Q: What does r²SCAN give for ordered Na₀.₅Li₀.₅MgF₃ (R3, #146)?
A: The unit-cell volume (hexagonal axes) is 322.5 Å³ and the number of atoms in the cell is 30.

Task: estimate the GGA-PBEsol result for AuCaCuGeS₄ (C2, #5).
Answer: conventional cell volume (16 atoms) 325.2 Å³

Q: What does GGA-PBEsol give for Cu₂Ni (Immm, #71)?
A: The volume of the unit cell (Z = 2) is 65.59 Å³.

Q: What does PET-OMat-S (machine-learned potential) give for AgNaO₂ (C2/m, #12)?
A: The unit cell volume (8 atoms) is 109.5 Å³ and the volume per atom is 13.69 Å³.

Task: estimate the r²SCAN result for Al₃F₁₇Sn₂ (C2/c, #15).
Answer: cell volume V 1207 Å³, number of formula units Z 4 and volume per atom 13.72 Å³

Q: What does r²SCAN give for aluminium (I4₁/amd, #141)?
A: The cell volume (4 atoms) is 74.84 Å³.

Task: estimate the LDA result for SiGe (C2/m).
Answer: cell volume V 329.6 Å³ and number of formula units Z 8

Task: estimate the r²SCAN+rVV10 result for Ge₂LiTe₃ (Pnma, #62).
Answer: unit cell volume (Z = 4) 640.8 Å³ and volume per atom 26.70 Å³

Q: What does SevenNet-0 (machine-learned potential) give for MoTaW₆ (P4/mmm, #123)?
A: The cell volume (Z = 1) is 130.9 Å³ and the volume per atom is 16.36 Å³.

Q: What does r²SCAN+rVV10 give for GaRuV (P6₃/mmc, #194)?
A: The cell volume V is 80.78 Å³, the number of atoms in the cell is 6 and the volume per atom is 13.46 Å³.

Q: What does GGA-PBEsol give for Ba₃CrN₃ (Cmcm, #63)?
A: The unit-cell volume (28 atoms) is 571.7 Å³.

Task: estimate the r²SCAN result for Hf₂Sb₃Zn (P4̄m2, #115).
Answer: volume of the conventional unit cell (6 atoms) 132.6 Å³

Q: What does LDA give for YZnPO (R-3m)?
A: The volume of the unit cell (hexagonal axes) is 375.3 Å³ and the number of formula units Z is 6.

Task: estimate the GGA-PBEsol result for Sn2Pb2SeTe3 (C2/m).
Answer: unit-cell volume 494.7 Å³ and number of atoms in the cell 16

Q: What does r²SCAN give for strontium metaborate (Pbcn, #60)?
A: The cell volume (28 atoms) is 344.1 Å³ and the volume per atom is 12.29 Å³.

Q: What does GGA-PBEsol give for C₆Co₃Lu₂Sc (C2, #5)?
A: The cell volume is 258.8 Å³, the number of formula units Z is 2 and the volume per atom is 10.78 Å³.